With DFT (LDA), we obtain for Sr2MgS3 (No. 164) a mean electron mass of 0.41 m_e.
Calculations on CdRuF6 (No. 148) with DFT-r2SCAN yield an electron mass (in the ab plane) of 9.7 m_e and an electron mass (along c) of 12 m_e.
With DFT-r2SCAN, we obtain for Zr2TiSi2 (No. 127) a plasma frequency of 2.04 eV, a rms Fermi velocity of 2.81 ×10⁵ m/s, a resistivity times mean free path of 35.7 ×10⁻¹⁶ Ω m², a lowest plasma frequency of 1.88 eV, a highest plasma frequency of 2.12 eV and a resistivity times mean free path along best axis of 33.8 ×10⁻¹⁶ Ω m².
Calculations on YIn8 (No. 139) with DFT-r2SCAN yield an interband ε2 (0.5 eV) of 208, an interband ε2 (0.75 eV) of 133, an interband ε2 (1 eV) of 92, an interband ε2 (1.25 eV) of 74, an interband ε2 (1.5 eV) of 49 and an interband ε2 (2 eV) of 23.
Calculations on Li on Ca's site in CaMg3SiN4 (I41/a) with DD-RSH-CAM (remark: further charges may be stable) yield a transition level above valence band (0/-1) of 0.98 eV and a transition level below conduction band (0/-1) of 3.37 eV.
Calculations on Ca5Ga2As (No. 140) with DFT-r2SCAN yield a nearest neighbours (Ga–Ga) of 2.52 Å, a nearest neighbours (Ca–Ga) of 3.10 Å and a nearest neighbours (Ca–As) of 3.27 Å.
With r²SCAN+rVV10, we obtain for SnSe3 (No. 11) a volume of 27.2 Å³/atom.
Calculations on Hf3IrAl3Si2 (10-10) (No. 189) (t_film = 5.7 Å) with DFT-r2SCAN yield a work function of 3.56 eV.
With r²SCAN+rVV10, we obtain for Ca2TeSe (No. 166) (T/K = 600) a frequency below which heat is carried (50%) of 55 cm-1 and a frequency below which heat is carried (90%) of 121 cm-1.
With DFT-PBEsol, we obtain for BaGa3Mg (No. 107) an energy of formation of -0.36 eV/atom.
With DFT-HSE06, we obtain for a random alloy of Cu2SiSe1.125S1.875 (Cc) a calculated band gap with spin-orbit coupling of 1.98 eV and a calculated gap bowing of 0.33 eV.
Calculations on Ca3PSb (No. 59) with TASK yield a mean electron mass of 0.48 m_e.
Calculations on interstitial Bi in Bi2Te2O5(TeO3)2 (No. 14) with DFT-HSE06 (remark: further charges may be stable) yield a transition level above valence band (+5/+4) of 0.72 eV, a transition level below conduction band (+5/+4) of 3.35 eV, a transition level above valence band (+4/+3) of 0.94 eV, a transition level below conduction band (+4/+3) of 3.13 eV, a transition level above valence band (+3/-1) of 2.34 eV and a transition level below conduction band (+3/-1) of 1.72 eV.
With DFT-r2SCAN, we obtain for SrCrRuP2 (No. 119) a bulk modulus of 81 GPa.
With DFT-r2SCAN, we obtain for La2InSn9 (P4/mmm) a permittivity at 633 nm (ε1) of -25 and a permittivity at 633 nm (ε2) of 24.
Calculations on ScZnGaSi (No. 47) with DFT-r2SCAN yield a density of states within about 0.2 eV of the Fermi level of 0.363 states/eV per atom, a mean Fermi velocity of 7.030 10⁵ m/s, a Drude plasma energy (mean over directions) of 6.821 eV and a resistivity times mean free path, ρλ (mean over directions) of 9.816 10⁻¹⁶ Ω m².
Calculations on Cs3CeF7 (Cm) with DFT-r2SCAN yield a hole mass (at 13° from [101]) of 27 m_e and a hole mass (along b) of 49 m_e.
Calculations on ZrSbS4 (No. 12) with r²SCAN+rVV10 yield an elastic constant (C11) of 35.3 GPa, an elastic constant (C12) of 17.7 GPa, an elastic constant (C13) of 29.3 GPa, an elastic constant (C22) of 118 GPa, an elastic constant (C23) of 26.0 GPa and an elastic constant (C33) of 95.2 GPa.
With DFT-r2SCAN, we obtain for VMoP2 (No. 26) a plasma frequency of 1.77 eV, a rms Fermi velocity of 1.90 ×10⁵ m/s, a resistivity times mean free path of 31.7 ×10⁻¹⁶ Ω m², a lowest plasma frequency of 1.42 eV, a highest plasma frequency of 2.15 eV and a resistivity times mean free path along best axis of 22.9 ×10⁻¹⁶ Ω m².
Calculations on Sn6STe5 (No. 164) with DFT-PBEsol yield a volume of 29.7 Å³/atom.
Calculations on La3Ag8Al3 (No. 12) with DFT-r2SCAN yield a volume of 21.5 Å³/atom.
Calculations on C3H6AuIN2S (No. 14) with r²SCAN+rVV10 yield an energy above hull of 146 meV/atom, a cohesive energy of 4.09 eV/atom, a density of 3.94 g/cm³ and a formation energy with spin-orbit coupling of -0.150 eV/atom.
With r²SCAN+rVV10, we obtain for LiSr2PuSe4 (No. 10) a mean electron mass of 13.00 m_e.
With r²SCAN+rVV10, we obtain for SrCa2PuSe4 (P2/m) a states at the Fermi level of 0.26 per eV per atom.
Calculations on Im-3m Ta(110) on Ia-3 Sc2O3(110) with r²SCAN+rVV10 yield a shortest distance across of 2.02 Å and an interface dipole of 2.84 eV.
With PBEsol+DMFT, we obtain for HfCr2N (Amm2) a largest lasting moment of a d shell in the paramagnet of 2.340 μB and a largest instantaneous moment of a d shell of 2.998 μB.
Calculations on an Ag-on-Cr substitution in MoSi2-type Cr2Al (1 out of 18) with DFT-HSE06 yield a substitution energy of 0.73 eV.
Calculations on orthorhombic VO(SO4) with HSE06, on the structure from r²SCAN+rVV10 yield an electronic permittivity of 3.30.
With r²SCAN+rVV10, we obtain for Ge3TeSe2 (No. 156) (T/K = 300) a lattice thermal conductivity (a) of 2.5 W/(m K), a lattice thermal conductivity (b) of 2.5 W/(m K) and a lattice thermal conductivity (c) of 1.2 W/(m K).
Calculations on AgMnSe2 (11-20) (No. 160) (t_film = 7.3 Å) with DFT (LDA) (remark: not the ground state) yield a net moment of 1.00 μB/atom.
Calculations on Co2Ni7 (No. 162) with DFT-r2SCAN yield a mean energy of a set of vacancies of 1.58 eV.
With r²SCAN+rVV10, we obtain for α-PdCl2 a gap slope with pressure of -26.4 meV/GPa, a calculated gap slope with log volume of 0.45 eV, a calculated least direct gap slope with log volume of 0.75 eV and a hydrostatic bulk modulus of 17.2 GPa.